When LaSbS3 (space group P21/c) is calculated with Boltzmann equation in r2SCAN+rVV10, the proportion of κL due to wave-like phonon tunnelling at room temperature (Boltzmann equation, r2SCAN) is 17.00 %, the ratio of largest to smallest principal lattice thermal conductivity at room temperature from the phonon Boltzmann equation at the r²SCAN level is 1.80, the smallest principal value of the lattice thermal conductivity tensor at room temperature from r²SCAN with van der Waals interactions is 0.63 W/m·K, the mean fractional phonon linewidth ⟨Γ/ω⟩ at room temperature from vdW-corrected r²SCAN is 2.9 % and the κl,avg (300 K, phonon BTE, r2SCAN) is 0.89 W/m·K.
We ran r2SCAN+U on MgFeV(P₂O₇)₂ (space group P1, no. 1) (at T = 300 K) and found that its lattice thermal conductivity κL in the a direction is 3.6 W/m·K, its κL,b is 2.9 W/m·K and its lattice thermal conductivity along the c axis is 2.8 W/m·K.
We ran r2SCAN on CoPt2Ni5 (space group I4/mmm) and found that its electronic DOS in a window of about ±0.2 eV centered on the Fermi energy is 0.997 states/eV per atom, its spin polarization around the Fermi energy is -65.40 % and its max. atomic spin moment ms is 2.112 μB.
When Tb2FeC4 (space group Ibam) is calculated with r2SCAN (remark: may be too low, without LO-TO splitting), the phonon cut-off frequency ν_max is 1334 cm⁻¹.